Calculated properties

NbTaBi2O8 in P2/c; PBEsol; unit cell volume 374.3 Å³; number of formula units Z 2
TaRh4 in I4/mmm; HISS; conventional cell volume (10 atoms) 142.3 Å³
LaMgGe in I41md; r2SCAN; unit-cell volume 311.0 Å³; number of formula units Z 4; volume per atom 25.91 Å³
Ca2O2Cl3 in C2/m; r2SCAN; unit cell volume (14 atoms) 305.9 Å³
HfSrS3 in P4mm; SevenNet-l3i5+D3(BJ) (machine-learned potential); volume of the unit cell (5 atoms) 121.2 Å³
Ag2TeSe3 in Immm; r2SCAN; cell volume V 272.9 Å³; number of formula units Z 2
In3AlGa2P3As3 in P31m; PET-OMAD-S+D3(BJ) (machine-learned potential); volume of the conventional unit cell (12 atoms) 280.2 Å³
PtY2P in Amm2; PBEsol; unit cell volume 167.3 Å³; number of formula units Z 2
AlGaInSb3 in Cmc2_1; PBEsol; cell volume V 735.7 Å³; number of formula units Z 4
HfGe2SiO8 in Cmmm; PBEsol; unit cell volume 234.0 Å³; number of formula units Z 2
Cs2LiYI6 in Fm-3m; B1WC; unit cell volume (40 atoms) 1639 Å³; volume per atom 40.98 Å³
AlMg3La4 in R-3m; r2SCAN; unit cell volume (hexagonal axes) 728.2 Å³; number of formula units Z 3; volume per atom 30.34 Å³